{"formula": "ZnTe (zinc telluride)", "sg": "R3m, #160", "xc": "r2SCAN meta-GGA", "cell volume V (hexagonal axes) [Å³]": 514.4, "number of formula units Z": 9, "volume per atom [Å³]": 28.58}
{"formula": "KLi6BiO6 (potassium lithium bismuth oxide)", "sg": "R-3m, #166", "xc": "r2SCAN meta-GGA", "volume of the conventional unit cell (hexagonal axes, 42 atoms) [Å³]": 445.2}
{"formula": "In4N3P", "sg": "R3m, #160", "xc": "PET-OMat-S (machine-learned potential)", "volume of the unit cell (hexagonal axes) [Å³]": 440.3, "number of formula units Z": 3}
{"formula": "ordered GeSiI0.5Br0.5", "sg": "P2/m, #10", "xc": "rev-vdW-DF2", "volume of the conventional unit cell (12 atoms) [Å³]": 327.2}
{"formula": "Sb2Te3", "sg": "C2/m, #12", "xc": "DFT-LDA", "unit cell volume (10 atoms) [Å³]": 319.1}
{"formula": "AgInSe2", "sg": "R-3m", "xc": "r2SCAN meta-GGA", "volume of the unit cell (hexagonal axes) [Å³]": 270.7, "number of atoms in the cell": 12}
{"formula": "Cu3Au13", "sg": "Amm2", "xc": "r2SCAN meta-GGA", "cell volume V [Å³]": 528.6, "number of formula units Z": 2}
{"formula": "GdO2 (gadolinium oxide)", "sg": "C2/m, #12", "xc": "PBEsol+U", "unit cell volume (12 atoms) [Å³]": 159.3, "volume per atom [Å³]": 13.27}